| crystal | space group | method | result |
|---|---|---|---|
| NiO2 | P42/mnm | DFT (r2SCAN) | unit cell volume 52.02 Å³; number of atoms in the cell 6 |
| PbGeTeO6 | P312 | r²SCANh | unit cell volume (9 atoms) 122.5 Å³ |
| dreyerite (BiVO4) | - | SevenNet-0 (machine-learned potential) | unit cell volume 357.5 Å³; number of atoms in the cell 24 |
| In2TeSe | No. 8 | HSE06+D3 | unit cell volume 802.8 Å³; number of formula units Z 6 |
| BaPt2O3 | Cmmm | r²SCAN+rVV10 | unit cell volume 194.6 Å³; number of formula units Z 2; volume per atom 16.22 Å³ |
| Ta2N | P-31m | DFT (LDA) | unit cell volume (9 atoms) 116.4 Å³; volume per atom 12.93 Å³ |
| RhAg | Pm-3m | MACE-MPA-0 (machine-learned potential) | unit cell volume (2 atoms) 32.56 Å³ |
| zinc-blende BP | F-43m | PBE+D4 | unit cell volume 90.88 Å³; number of formula units Z 4; volume per atom 11.36 Å³ |
| Cu10SnGe | C2/m | PET-MAD-S 1.6 (machine-learned potential) | unit cell volume 303.9 Å³; number of formula units Z 2 |
| K3RuO4 | No. 121 | DFT (r2SCAN) | unit cell volume (Z = 2) 305.3 Å³ |
| Ti2Ga2N | P21/m | DFT (r2SCAN) | unit cell volume 424.8 Å³; number of formula units Z 6 |
| NaBaSeF | No. 129 | r²SCAN+D3(BJ)-ATM | unit cell volume 191.2 Å³; number of formula units Z 2; volume per atom 23.90 Å³ |
| Cd2BeSe3 | P3m1 | DFT (LDA) | unit cell volume 139.9 Å³; number of formula units Z 1 |
| InSbSe | C2/m | r²SCAN+rVV10 | unit cell volume 338.6 Å³; number of formula units Z 4 |
| TlCr3O8 | No. 12 | r²SCAN+U | unit cell volume 365.3 Å³; number of atoms in the cell 24 |
| KInCl3 | R3 | DFT (r2SCAN) | unit cell volume (hexagonal axes, 30 atoms) 950.7 Å³ |